Calculated properties

Q: What does PBEsol+DMFT give for CrTiCoSi (F-43m) (lattice fixed to that of CrMnCoSi)?
A: The electronic heat capacity coefficient γ is 31.048 mJ/(mol K²).

Q: What does PBEsol+DMFT give for CoAl2 (Fddd) (on the lattice of CoCd2)?
A: The electronic heat capacity coefficient γ is 16.755 mJ/(mol K²).

Q: What does PBEsol+DMFT give for MgNiGe2 (Cmcm)?
A: The electronic heat capacity coefficient γ is 3.284 mJ/(mol K²).

Q: What does PBEsol+DMFT give for NbMnRuGa (F-43m) (-4.5% (001) biaxial strain, out-of-plane dimension fixed)?
A: The electronic heat capacity coefficient γ is 19.028 mJ/(mol K²).

Q: What does PBEsol+DMFT give for La4NiPdN4 (Cmmm)?
A: The electronic heat capacity coefficient γ is 0.71 mJ/(mol K²).

Task: estimate the PBEsol+DMFT result for RuFe2ZnC (P4/mmm).
Answer: electronic heat capacity coefficient γ 80.10 mJ/(mol K²)

Task: estimate the PBEsol+DMFT result for HfFeGa5 (P4/mmm).
Answer: electronic heat capacity coefficient γ 7.448 mJ/(mol K²)

Q: What does PBEsol+DMFT give for LaRu2In2B (P4/mmm)?
A: The electronic heat capacity coefficient γ is 6.498 mJ/(mol K²).